Calculated properties

MoFe5 (space group C2/m) | vdW-DF-cx | electronic DOS in a window of about ±0.2 eV centered on the Fermi energy: 0.776 states/eV per atom | near-E_F spin polarization: 15.08 % | maximum local spin moment: 2.236 μ_B
MgNi2Ga (space group P42/mmc) | LDA (remark: doubtful: it includes the strain energy of another functional's geometry) | formation energy from the elements: -0.27 eV per atom